Simulation summary

tausonite (STO) | r²SCAN | mass density: 5.11 g/cm3 | decomposition energy (negative if stable): -46 meV atom⁻¹ | crystal binding energy relative to isolated atoms: 6.44 eV per atom [observed: density 5.12 g/cm³ (perovskite, from unit-cell volume)]
cubic Rb3Ga13As10 (space group Pm-3) | r²SCAN+rVV10 | mass density: 5.13 g/cm3 | decomposition energy (negative if stable): 58 meV atom⁻¹ | crystal binding energy relative to isolated atoms: 3.17 eV per atom
V6Si7As5 (space group Cmm2) | r²SCAN | mass density: 5.73 g/cm3 | decomposition energy (negative if stable): 36 meV atom⁻¹ | crystal binding energy relative to isolated atoms: 4.60 eV per atom | DOS at EF: 0.32 per eV per atom
cubic Mg3ZnO4 (space group Pm-3m) | r²SCAN | mass density: 4.46 g/cm3 | decomposition energy (negative if stable): 22 meV atom⁻¹ | crystal binding energy relative to isolated atoms: 4.86 eV per atom
PbSnSe2 (space group P21/c) | r²SCAN+rVV10 | mass density: 7.17 g/cm3 | decomposition energy (negative if stable): 13 meV atom⁻¹ | crystal binding energy relative to isolated atoms: 3.55 eV per atom
amorphous Sn51Ga35W14 oxide | r²SCAN+rVV10 (remark: a learned potential made the glass) | ρ: 6.307 g/cm3 | Young's modulus E: 103.087 GPa | mean cationic coordination number ⟨CN⟩: 5.405 | average bond length: 1.985 angstrom | formation energy E_f: -1.890 eV per atom
SrNi4O8 (space group R-3m) | r²SCAN | mass density: 4.52 g/cm3 | decomposition energy (negative if stable): -12 meV atom⁻¹ | crystal binding energy relative to isolated atoms: 4.70 eV per atom
NbCrP (space group P-62m) | r²SCAN | mass density: 7.338 g/cm3 | mean NN distance: 2.431 angstrom | unit-cell parameter a: 6.443 angstrom | c-axis length: 3.321 angstrom | mean distance d_avg of the 11 nearest atoms from the Nb site: 2.701 angstrom
monoclinic NbTe3 (space group P21/m) | optB86b-vdW | mass density: 7.29 g/cm3 | decomposition energy (negative if stable): 61 meV atom⁻¹ | DOS at EF: 0.42 per eV per atom
orthorhombic Sr2C3 (space group Fdd2) | r²SCAN (remark: elastically unstable) | mass density: 3.72 g/cm3
Bi3O2Se3 (space group I4/mmm) | r²SCAN+rVV10 | mass density: 8.24 g/cm3 | decomposition energy (negative if stable): 39 meV atom⁻¹ | crystal binding energy relative to isolated atoms: 3.48 eV per atom
WBe2C2 (space group P63/mmc) | r²SCAN | mass density: 9.24 g/cm3 | decomposition energy (negative if stable): 12 meV atom⁻¹ | crystal binding energy relative to isolated atoms: 6.39 eV per atom | DOS at EF: 0.06 per eV per atom
triclinic Ag4Hg2Sn2SeS7 (space group P1) | r²SCAN | mass density: 5.669 g/cm3 | mean NN distance: 2.472 angstrom | unit-cell parameter a: 6.818 angstrom | lattice constant b: 7.239 angstrom | c-axis length: 8.151 angstrom | Se–neighbour distance averaged over the 4 closest atoms: 2.646 angstrom
monoclinic Mg2Mn3AlS8 (space group C2/m) | r²SCAN | mass density: 3.07 g/cm3
monoclinic vanadium ditelluride (space group C2/m) | r²SCAN+rVV10 | mass density: 6.50 g/cm3 | decomposition energy (negative if stable): 95 meV atom⁻¹ | crystal binding energy relative to isolated atoms: 3.74 eV per atom | DOS at EF: 0.52 per eV per atom
hexagonal Zr3Ti3Ga2 (space group P-6m2) | r²SCAN | mass density: 6.240 g/cm3 | mean NN distance: 2.890 angstrom | unit-cell parameter a: 5.949 angstrom | c-axis length: 4.833 angstrom | mean distance d_avg of the 12 nearest atoms from the Ga site: 2.954 angstrom
monoclinic GaAlB2Sb4 (space group Cm) | r²SCAN | mass density: 5.414 g/cm3 | mean NN distance: 2.383 angstrom | unit-cell parameter a: 13.27 angstrom | lattice constant b: 4.001 angstrom | c-axis length: 7.091 angstrom | interaxial angle β in the conventional cell: 99.38 deg
rhombohedral SrCa(CO3)2 (space group R-3) | r²SCAN | mass density: 3.10 g/cm3 | decomposition energy (negative if stable): 22 meV atom⁻¹ | crystal binding energy relative to isolated atoms: 6.04 eV per atom
tetragonal Zn5OS4 (space group I-4m2) | r²SCAN | mass density: 4.42 g/cm3 | decomposition energy (negative if stable): 56 meV atom⁻¹ | crystal binding energy relative to isolated atoms: 3.26 eV per atom
MgCd3Sb4 (space group Pc) | r²SCAN+rVV10 | mass density: 6.14 g/cm3 | decomposition energy (negative if stable): 15 meV atom⁻¹ | crystal binding energy relative to isolated atoms: 2.27 eV per atom
rhombohedral Ba6Mo2N6O (space group R-3) | GGA-PBEsol | mass density: 5.747 g/cm3 | mean NN distance: 2.227 angstrom | unit-cell parameter a: 8.054 angstrom | c-axis length: 17.22 angstrom | mean distance d_avg of the 3 nearest atoms from the Mo site: 1.837 angstrom
amorphous Fe81B11Co8 | r²SCAN (remark: a learned potential made the glass) | ρ: 7.563 g/cm3 | mean coordination number: 12.369 | average bond length: 2.522 angstrom | formation energy E_f: 0.077 eV per atom
orthorhombic MgB (space group Fmmm) | r²SCAN (remark: elastically unstable) | mass density: 2.30 g/cm3
non-crystalline Ge12Sb19Se31Te38 | r²SCAN+rVV10 (remark: a learned potential made the glass) | ρ: 5.23 g/cm3
CsAg3Te3 (space group Pm-3n) | r²SCAN | mass density: 5.87 g/cm3 | decomposition energy (negative if stable): 51 meV atom⁻¹ | crystal binding energy relative to isolated atoms: 2.67 eV per atom | DOS at EF: 0.65 per eV per atom
Cs4TeO5 (space group I4) | r²SCAN+rVV10 | mass density: 5.35 g/cm3 | decomposition energy (negative if stable): -61 meV atom⁻¹ | crystal binding energy relative to isolated atoms: 3.60 eV per atom
Na2Zr2As2O (space group I4/mmm) | r²SCAN | mass density: 4.53 g/cm3 | decomposition energy (negative if stable): 87 meV atom⁻¹ | crystal binding energy relative to isolated atoms: 4.61 eV per atom | DOS at EF: 0.36 per eV per atom
monoclinic VCuSi2 (space group P21/m) | r²SCAN | mass density: 5.08 g/cm3 | decomposition energy (negative if stable): 317 meV atom⁻¹ | crystal binding energy relative to isolated atoms: 4.51 eV per atom | DOS at EF: 0.32 per eV per atom
monoclinic Mg2HgZn2Se5 (space group C2) | r²SCAN+rVV10 | mass density: 5.14 g/cm3 | decomposition energy (negative if stable): 26 meV atom⁻¹ | crystal binding energy relative to isolated atoms: 3.07 eV per atom
Sc2Fe3Co (space group P4332) | r²SCAN | mass density: 6.05 g/cm3 | decomposition energy (negative if stable): -18 meV atom⁻¹ | crystal binding energy relative to isolated atoms: 4.71 eV per atom | DOS at EF: 0.35 per eV per atom
non-crystalline Ta0.26Si0.11Nb0.1Te0.53O2.18 | r²SCAN+rVV10 (remark: a learned potential made the glass) | ρ: 5.666 g/cm3 | Young's modulus E: 66.873 GPa | mean cationic coordination number ⟨CN⟩: 4.561 | average bond length: 1.925 angstrom | formation energy E_f: -2.031 eV per atom
bcc antimony | r²SCAN | mass density: 7.527 g/cm3 | mean NN distance: 3.268 angstrom | unit-cell parameter a: 3.773 angstrom | mean distance d_avg of the 8 nearest atoms from the Sb site: 3.268 angstrom [observed: Sb (R-3m): density 6691 kg/m³ (293 K)]